Simulation summary

We ran r2SCAN+rVV10 on a-In–Ga–O (29.6 at.% In, 10.4 at.% Ga and 60 at.% O) (remark: a learned potential made the glass; this method failed its lab check; its conductivities tend to be low) and found that its Allen-Feldman thermal conductivity at 300 K is 0.794 W/(m K) and its thermal diffusivity at 300 K is 0.320 mm²/s.
We ran r2SCAN+rVV10 on a-SiN:H (78 at.% Si, 6 at.% N and 16 at.% H, mass density 2.285 g cm⁻³) (remark: a learned potential made the glass; this method failed its lab check; its conductivities tend to be low) and found that its Allen-Feldman thermal conductivity at 300 K is 0.659 W/(m K) and its thermal diffusivity at 300 K is 0.373 mm²/s.
We ran r2SCAN+rVV10 on a-Si–Ti–Mg–O (26.8 at.% Si, 5.4 at.% Ti, 1.7 at.% Mg and 66.1 at.% O) (remark: a learned potential made the glass; this method failed its lab check; its conductivities tend to be low) and found that its Allen-Feldman thermal conductivity at 300 K is 0.867 W/(m K) and its thermal diffusivity at 300 K is 0.511 mm²/s.
We ran r2SCAN+rVV10 on amorphous Ge50Si20S30 (remark: a learned potential made the glass; this method failed its lab check; its conductivities tend to be low) and found that its Allen-Feldman thermal conductivity at 300 K is 0.310 W/(m K) and its thermal diffusivity at 300 K is 0.193 mm²/s.
We ran r2SCAN+rVV10 on a-In–Sn–Si–W–O (23 at.% In, 8.4 at.% Sn, 2.9 at.% Si, 2.2 at.% W and 63.6 at.% O) (remark: a learned potential made the glass; this method failed its lab check; its conductivities tend to be low) and found that its Allen-Feldman thermal conductivity at 300 K is 0.704 W/(m K) and its thermal diffusivity at 300 K is 0.296 mm²/s.
We ran r2SCAN+rVV10 on a-Si–La–Zr–O (13.7 at.% Si, 10.9 at.% La, 10.5 at.% Zr and 64.9 at.% O) (remark: a learned potential made the glass; this method failed its lab check; its conductivities tend to be low) and found that its Allen-Feldman thermal conductivity at 300 K is 0.681 W/(m K) and its thermal diffusivity at 300 K is 0.323 mm²/s.
When a-Hf–Zr–Ta–Nb–O (11.9 at.% Hf, 7.5 at.% Zr, 6.6 at.% Ta, 5.3 at.% Nb and 68.7 at.% O) is calculated with r2SCAN+rVV10 (remark: a learned potential made the glass; this method failed its lab check; its conductivities tend to be low), the Allen-Feldman thermal conductivity at 300 K is 0.825 W/(m K) and the thermal diffusivity at 300 K is 0.339 mm²/s.
When a-Al–Hf–O–N (20.1 at.% Al, 17.1 at.% Hf, 59.7 at.% O and 3.1 at.% N) is calculated with r2SCAN+rVV10 (remark: a learned potential made the glass; this method failed its lab check; its conductivities tend to be low), the Allen-Feldman thermal conductivity at 300 K is 0.893 W/(m K) and the thermal diffusivity at 300 K is 0.361 mm²/s.
We ran r2SCAN+rVV10 on a-In–Zn–O (22.2 at.% In, 22.2 at.% Zn and 55.6 at.% O) (remark: a learned potential made the glass; this method failed its lab check; its conductivities tend to be low) and found that its Allen-Feldman thermal conductivity at 300 K is 0.802 W/(m K) and its thermal diffusivity at 300 K is 0.306 mm²/s.
When a-SnTeS (atomic ratio Sn:Te:S = 9:74:17) is calculated with r2SCAN+rVV10 (remark: a learned potential made the glass; this method failed its lab check; its conductivities tend to be low), the Allen-Feldman thermal conductivity at 300 K is 0.136 W/(m K) and the thermal diffusivity at 300 K is 0.116 mm²/s.
When amorphous Sb38Ge29Se33 is calculated with r2SCAN+rVV10 (remark: a learned potential made the glass; this method failed its lab check; its conductivities tend to be low), the Allen-Feldman thermal conductivity at 300 K is 0.166 W/(m K) and the thermal diffusivity at 300 K is 0.121 mm²/s.
When an amorphous solid of 25.7% As, 4.3% Ge, 11.4% Pb, 58.6% Se by atoms is calculated with r2SCAN+rVV10 (remark: a learned potential made the glass; this method failed its lab check; its conductivities tend to be low), the Allen-Feldman thermal conductivity at 300 K is 0.152 W/(m K) and the thermal diffusivity at 300 K is 0.110 mm²/s.
When amorphous B48N39C8H5 at 3.013 g/cm³ is calculated with r2SCAN+rVV10 (remark: a learned potential made the glass; the glass is under strong stress; this method failed its lab check; its conductivities tend to be low), the Allen-Feldman thermal conductivity at 300 K is 2.11 W/(m K) and the thermal diffusivity at 300 K is 0.880 mm²/s.
We ran r2SCAN+rVV10 on a-Si:H (74 at.% Si and 26 at.% H, mass density 2.096 g cm⁻³) (remark: a learned potential made the glass; this method failed its lab check; its conductivities tend to be low) and found that its Allen-Feldman thermal conductivity at 300 K is 0.556 W/(m K) and its thermal diffusivity at 300 K is 0.326 mm²/s.
When a-Zr–Si–O (24.7 at.% Zr, 8.7 at.% Si and 66.7 at.% O) is calculated with r2SCAN+rVV10 (remark: a learned potential made the glass; this method failed its lab check; its conductivities tend to be low), the Allen-Feldman thermal conductivity at 300 K is 0.888 W/(m K) and the thermal diffusivity at 300 K is 0.386 mm²/s.
We ran r2SCAN+rVV10 on a-Zn–Sn–Ga–Al–O (23.6 at.% Zn, 9 at.% Sn, 5.6 at.% Ga, 4.7 at.% Al and 57.1 at.% O) (remark: a learned potential made the glass; this method failed its lab check; its conductivities tend to be low) and found that its Allen-Feldman thermal conductivity at 300 K is 0.793 W/(m K) and its thermal diffusivity at 300 K is 0.301 mm²/s.